{"compound": "NbWAlC", "space_group": "P63mc", "method": "PBEsol", "frequency of the lowest Γ-point optical mode (negative values denote imaginary frequencies) [cm-1]": 68.65, "phonon-induced electrical resistivity parallel to the basal plane at room temperature [μΩ-cm]": 12.94, "phonon-limited electrical resistivity ρ_c at room temperature [μΩ-cm]": 41.38, "electron-phonon coupling constant λ": 0.368, "average distance an electron travels between collisions at room temperature [nm]": 7.896}
{"compound": "NaNbS2", "space_group": "P63/mmc", "method": "PBEsol", "frequency of the lowest Γ-point optical mode (negative values denote imaginary frequencies) [cm-1]": 52.81, "average lattice thermal conductivity at room temperature [W m-1 K-1]": 13.87, "300 K lattice thermal conductivity (LTC) transverse to the c axis [W m-1 K-1]": 18.60, "κ_L,c(300 K) [W m-1 K-1]": 4.405, "average κ_L at room temperature (isotopically pure) [W m-1 K-1]": 13.93}
{"compound": "TiWTaAl", "space_group": "F-43m", "system": "lattice parameters set to TiWMoAl values", "method": "AM05", "frequency of the lowest Γ-point optical mode (negative values denote imaginary frequencies) [cm-1]": 152.8}
{"compound": "NaAg2", "space_group": "Fd-3m", "method": "PBEsol", "frequency of the lowest Γ-point optical mode (negative values denote imaginary frequencies) [cm-1]": 63.51, "electron-phonon coupling constant λ": 0.181, "average distance an electron travels between collisions at room temperature [nm]": 27.18}
{"compound": "AlB2-type ZrB2", "method": "PET-OMat-S (machine-learned potential)", "frequency of the lowest Γ-point optical mode (negative values denote imaginary frequencies) [cm-1]": 448.0}
{"compound": "ordered Ga0.5Al0.5N", "space_group": "P4/mmm", "method": "PET-OMat-S (machine-learned potential)", "frequency of the lowest Γ-point optical mode (negative values denote imaginary frequencies) [cm-1]": 218.9, "average lattice thermal conductivity at room temperature [W m-1 K-1]": 18.41, "300 K lattice thermal conductivity (LTC) transverse to the c axis [W m-1 K-1]": 20.29, "κ_L,c(300 K) [W m-1 K-1]": 14.65, "average κ_L at room temperature (isotopically pure) [W m-1 K-1]": 18.53}
{"compound": "β′-TiNi2Al", "method": "r²SCAN", "frequency of the lowest Γ-point optical mode (negative values denote imaginary frequencies) [cm-1]": 114.7}
{"compound": "GaB2N2P", "space_group": "I-4m2", "method": "r²SCAN", "frequency of the lowest Γ-point optical mode (negative values denote imaginary frequencies) [cm-1]": 193.8}
{"compound": "InAl2SbAs2", "space_group": "I-4m2", "method": "PET-OMat-S+D3(BJ) (machine-learned potential)", "frequency of the lowest Γ-point optical mode (negative values denote imaginary frequencies) [cm-1]": 58.14}
{"compound": "TaVGe", "space_group": "P3m1", "method": "PBEsol", "frequency of the lowest Γ-point optical mode (negative values denote imaginary frequencies) [cm-1]": 121.4}
{"compound": "VN", "space_group": "P63/mmc", "system": "under biaxial strain of -2% in the (0001) plane", "method": "r²SCAN", "frequency of the lowest Γ-point optical mode (negative values denote imaginary frequencies) [cm-1]": 296.4}
{"compound": "HgZnSe2", "space_group": "R3m", "method": "PBE", "frequency of the lowest Γ-point optical mode (negative values denote imaginary frequencies) [cm-1]": 32.84}
{"compound": "YLuCl6", "system": "sheet, +0.75% biaxial strain in its plane", "method": "r²SCAN", "frequency of the lowest Γ-point optical mode (negative values denote imaginary frequencies) [cm-1]": 58.33}
{"compound": "GaAl2Sb2As", "space_group": "I-4m2", "method": "PBE", "frequency of the lowest Γ-point optical mode (negative values denote imaginary frequencies) [cm-1]": 57.12}
{"compound": "SiC", "space_group": "P-6m2", "method": "LDA", "frequency of the lowest Γ-point optical mode (negative values denote imaginary frequencies) [cm-1]": 70.70}
{"compound": "rhombohedral Sb", "system": "+2% (0001) biaxial strain, out-of-plane dimension fixed", "method": "SevenNet-0 (machine-learned potential)", "frequency of the lowest Γ-point optical mode (negative values denote imaginary frequencies) [cm-1]": 90.08}
{"compound": "bulk Janus 2H-MoSSe", "system": "under biaxial strain of -1% in the (0001) plane", "method": "rev-vdW-DF2", "frequency of the lowest Γ-point optical mode (negative values denote imaginary frequencies) [cm-1]": 29.56, "average lattice thermal conductivity at room temperature [W m-1 K-1]": 41.20, "300 K lattice thermal conductivity (LTC) transverse to the c axis [W m-1 K-1]": 60.15, "κ_L,c(300 K) [W m-1 K-1]": 3.295, "average κ_L at room temperature (isotopically pure) [W m-1 K-1]": 46.81}
{"compound": "YScAlN3", "space_group": "P3m1", "method": "PBEsol", "frequency of the lowest Γ-point optical mode (negative values denote imaginary frequencies) [cm-1]": 146.5}
{"compound": "rhombohedral KNbO3", "space_group": "R3m", "measured": "KNbO3 (orthorhombic, Amm2): thermal conductivity = 4 W/(m K)", "method": "PBEsol", "frequency of the lowest Γ-point optical mode (negative values denote imaginary frequencies) [cm-1]": 179.3, "average lattice thermal conductivity at room temperature [W m-1 K-1]": 8.184, "300 K lattice thermal conductivity (LTC) transverse to the c axis [W m-1 K-1]": 8.270, "κ_L,c(300 K) [W m-1 K-1]": 8.013, "average κ_L at room temperature (isotopically pure) [W m-1 K-1]": 8.231}
{"compound": "ordered Sn0.25Si0.75", "space_group": "Fmm2", "method": "PET-MAD-S 1.6 (machine-learned potential)", "frequency of the lowest Γ-point optical mode (negative values denote imaginary frequencies) [cm-1]": 112.5}
{"compound": "D022 TiAl3", "space_group": "I4/mmm", "system": "under biaxial strain of +1.5% in the (001) plane", "measured": "TiAl3 (I4/mmm): resistivity = 20 μΩ cm (film, approximate value)", "method": "PBEsol", "frequency of the lowest Γ-point optical mode (negative values denote imaginary frequencies) [cm-1]": 198.3, "phonon-induced electrical resistivity parallel to the basal plane at room temperature [μΩ-cm]": 11.57, "phonon-limited electrical resistivity ρ_c at room temperature [μΩ-cm]": 11.91, "electron-phonon coupling constant λ": 0.178, "average distance an electron travels between collisions at room temperature [nm]": 13.24}
{"compound": "Ta3HfC4", "space_group": "Pm-3m", "method": "r²SCAN", "frequency of the lowest Γ-point optical mode (negative values denote imaginary frequencies) [cm-1]": 150.5}
{"compound": "LiBGeS4", "space_group": "I-4", "method": "PBEsol", "frequency of the lowest Γ-point optical mode (negative values denote imaginary frequencies) [cm-1]": 113.6, "average lattice thermal conductivity at room temperature [W m-1 K-1]": 8.050, "300 K lattice thermal conductivity (LTC) transverse to the c axis [W m-1 K-1]": 7.780, "κ_L,c(300 K) [W m-1 K-1]": 8.592, "average κ_L at room temperature (isotopically pure) [W m-1 K-1]": 8.189}
{"compound": "TaVN2", "space_group": "P-6m2", "method": "PBE", "frequency of the lowest Γ-point optical mode (negative values denote imaginary frequencies) [cm-1]": 169.1}